First-principles data

r2SCAN meta-GGA predicts that Mn5Ga2Si in I4/mmm has a volume of the conventional unit cell of 205.0 Å³ and a number of formula units Z of 2. DFT (PBE) gives Sc4ZrTi2O12 in R-3 a volume of the conventional unit cell (hexagonal axes, 57 atoms) of 653.3 Å³. DFT-LDA gives LiYTe2 in I41/amd a volume of the conventional unit cell of 427.8 Å³ and a number of atoms in the cell of 16. r2SCAN meta-GGA predicts that Cs2Pt4Zn3 in No. 72 has a volume of the conventional unit cell of 865.1 Å³ and a number of formula units Z of 4. DFT-LDA gives fcc elemental lead a volume of the conventional unit cell of 115.7 Å³, a number of atoms in the cell of 4 and a volume per atom of 28.92 Å³. r2SCAN meta-GGA gives Ba3ScRhBi4 in No. 8 a volume of the conventional unit cell of 5064 Å³ and a number of atoms in the cell of 144. DFT (PBEsol) gives KY2CuS4 in No. 63 a volume of the conventional unit cell of 702.2 Å³ and a number of formula units Z of 4. HSE06 hybrid DFT predicts that LaPt2Cu2 in No. 123 has a volume of the conventional unit cell (Z = 1) of 93.74 Å³.